First-principles data

According to r2SCAN, a (11-20)-oriented surface of Ni3AgAl4 (space group R3m) (4.1 Å thin film) (remark: doubtful: the cells may differ in a second way, such as a distortion that only some of them made, so their differences needn't come from the stated change) has a density of states within about 0.2 eV of the Fermi level of 0.542 states/eV per atom, a spin polarisation near the Fermi level of -27.29 % and a largest spin moment on one atom of 0.909 μB.

At the vdW-DF3-opt1 level, PtV2S2Se4 (space group C2/m) shows a density of states within about 0.2 eV of the Fermi level of 0.253 states/eV per atom.

At the BLYP level, SrMnCoP2 (space group I-4m2) shows a density of states within about 0.2 eV of the Fermi level of 0.495 states/eV per atom.

At the PBEsol level, NiSn (space group C2/m) shows a density of states within about 0.2 eV of the Fermi level of 0.350 states/eV per atom, a shear modulus (Hill average) of 61.49 GPa, a Young's modulus (Hill average) of 159.7 GPa, a Poisson's ratio (Hill average) of 0.298, a longitudinal speed of sound in a polycrystal of 4.846 km/s and a transverse speed of sound in a polycrystal of 2.597 km/s.